At the r²SCAN+rVV10 level, YTaF8 (P422) shows a density ρ of 6.25 g/cm^3, a signed distance to the hull of all other phases (positive above) of 18 meV atom⁻¹ and a crystal binding energy relative to isolated atoms of 5.87 eV atom⁻¹.
According to DFT (r2SCAN), AgScIr2O6 (R3) has a density ρ of 8.90 g/cm^3, a signed distance to the hull of all other phases (positive above) of 203 meV atom⁻¹, a crystal binding energy relative to isolated atoms of 5.18 eV atom⁻¹ and a D(E$_{F}$) of 0.26 per eV per atom.
At the r²SCAN+rVV10 level, amorphous Te$_{0.74}$S$_{0.17}$Sn$_{0.09}$ (remark: a learned potential made the glass) shows a density ρ of 5.366 g/cm^3, an elastic modulus (E) of 20.167 GPa, a mean coordination number ⟨r⟩ of 2.430, a mean bond length of 2.738 Å and an E$_{form}$ of 0.025 eV atom⁻¹.
At the r²SCAN+rVV10 level, amorphous Ti$_{0.65}$Bi$_{0.2}$Pb$_{0.15}$O$_{1.75}$ (remark: a learned potential made the glass) shows a density ρ of 5.85 g/cm^3.
According to DFT (r2SCAN), CuMoO4-III (P-1) has a density ρ of 5.56 g/cm^3, a signed distance to the hull of all other phases (positive above) of -7 meV atom⁻¹ and a crystal binding energy relative to isolated atoms of 5.13 eV atom⁻¹.
According to r²SCAN+rVV10, amorphous Hf$_{0.53}$Si$_{0.25}$Sr$_{0.22}$O$_{1.78}$ (remark: a learned potential made the glass) has a density ρ of 6.413 g/cm^3, an elastic modulus (E) of 95.7 GPa, a ⟨CN_cation⟩ of 5.75, a mean bond length of 2.148 Å and an E$_{form}$ of -3.48 eV atom⁻¹.
According to DFT (r2SCAN), Ge3MoO8 (C2/m) has a density ρ of 6.21 g/cm^3, a signed distance to the hull of all other phases (positive above) of 69 meV atom⁻¹ and a crystal binding energy relative to isolated atoms of 5.15 eV atom⁻¹.
At the DFT (r2SCAN) level, Ti$_{3}$O$_{2}$ (R-3c, No. 167) shows a density ρ of 5.25 g/cm^3, a signed distance to the hull of all other phases (positive above) of 55 meV atom⁻¹, a crystal binding energy relative to isolated atoms of 6.21 eV atom⁻¹ and a D(E$_{F}$) of 0.25 per eV per atom.
Experimentally, ScAlO3 (perovskite, Pnma) has a density of 4.28 g/cm³. According to DFT (r2SCAN), ScAlO$_{3}$ (R3c, No. 161) has a density ρ of 4.08 g/cm^3, a signed distance to the hull of all other phases (positive above) of 55 meV atom⁻¹ and a crystal binding energy relative to isolated atoms of 6.76 eV atom⁻¹.
At the r²SCAN+D4 level, Ta$_{5}$Se$_{2}$ (I4/mmm, No. 139) shows a density ρ of 13.27 g/cm^3, a signed distance to the hull of all other phases (positive above) of 1 meV atom⁻¹ and a D(E$_{F}$) of 0.62 per eV per atom.
Experimentally, AlPO4 (phase not stated) has a density of 2618 kg/m³ (single crystal). At the DFT (r2SCAN) level, AlPO$_{4}$ (P2$_{1}$, No. 4) shows a density ρ of 2.20 g/cm^3, a signed distance to the hull of all other phases (positive above) of 10 meV atom⁻¹ and a crystal binding energy relative to isolated atoms of 5.91 eV atom⁻¹.
At the DFT (r2SCAN) level, V2Ru2Ge (R-3m) shows a density ρ of 9.44 g/cm^3, a signed distance to the hull of all other phases (positive above) of 6 meV atom⁻¹, a crystal binding energy relative to isolated atoms of 5.58 eV atom⁻¹ and a D(E$_{F}$) of 0.44 per eV per atom.
According to DFT (r2SCAN), Ir$_{2}$FeAl (P4/mmm, No. 123) has a density ρ of 14.36 g/cm^3, a crystal binding energy relative to isolated atoms of 6.23 eV atom⁻¹ and a D(E$_{F}$) of 0.27 per eV per atom.
According to DFT (r2SCAN), Y$_{4}$RhIr (C2/c, No. 15) has a density ρ of 7.14 g/cm^3.
At the r²SCAN+rVV10 level, amorphous Bi$_{0.64}$Ba$_{0.36}$O$_{1.32}$ (remark: a learned potential made the glass) shows a density ρ of 7.14 g/cm^3.
According to DFT (r2SCAN), Pt$_{3}$AgP (C2/m, No. 12) has a density ρ of 14.4 g/cm^3.
According to DFT (r2SCAN), Ni$_{7}$PtAl$_{4}$ (Pm, No. 6) has a density ρ of 8.444 g/cm^3, a mean distance to the closest neighbouring atom of 2.409 Å, a cell parameter a of 5.025 Å, a length of lattice vector b of 3.778 Å, a cell parameter along the c axis of 7.395 Å and a β (conventional cell) of 90.65 degrees.
According to rVV10, Re3VS6Se2 (P3m1) has a density ρ of 6.999 g/cm^3, a mean distance to the closest neighbouring atom of 2.437 Å, a cell parameter a of 3.282 Å, a cell parameter along the c axis of 24.41 Å and a mean bond length between the Re site and its 6 nearest neighbours of 2.455 Å.
According to DFT (r2SCAN), SrIn$_{2}$S$_{4}$ (Fddd, No. 70) has a density ρ of 4.02 g/cm^3, a signed distance to the hull of all other phases (positive above) of -41 meV atom⁻¹ and a crystal binding energy relative to isolated atoms of 3.92 eV atom⁻¹.
According to DFT (r2SCAN), NaSr$_{2}$Pd (C2/m, No. 12) has a density ρ of 3.39 g/cm^3, a signed distance to the hull of all other phases (positive above) of 19 meV atom⁻¹, a crystal binding energy relative to isolated atoms of 2.52 eV atom⁻¹ and a D(E$_{F}$) of 0.58 per eV per atom.
In experiments on SbAs (hexagonal, R-3m), the density is 6 g/cm³ (298 K). According to optB86b-vdW, SbAs (R3m, No. 160) has a density ρ of 6.26 g/cm^3 and a D(E$_{F}$) of 0.10 per eV per atom.
As measured, Sn (I41/amd) has a cohesive energy of 301.2 kJ/mol (sublimation enthalpy at 298 K). As measured, Sn (white tin, I41/amd) has a density of 7.3 g/cm³ (293 K). According to DFT (r2SCAN), Sn (P6$_{1}$22, No. 178) (treated as non-magnetic) has a density ρ of 5.17 g/cm^3 and a crystal binding energy relative to isolated atoms of 3.22 eV atom⁻¹.
At the r²SCAN+rVV10 level, amorphous Sn60Ga31W9 oxide (remark: a learned potential made the glass) shows a density ρ of 6.367 g/cm^3, an elastic modulus (E) of 122.932 GPa, a ⟨CN_cation⟩ of 5.488, a mean bond length of 2.004 Å and an E$_{form}$ of -1.857 eV atom⁻¹.
According to DFT (PBEsol), In$_{2}$SbSe (P4/mmm, No. 123) has a density ρ of 6.91 g/cm^3, a signed distance to the hull of all other phases (positive above) of 26 meV atom⁻¹ and a D(E$_{F}$) of 0.33 per eV per atom.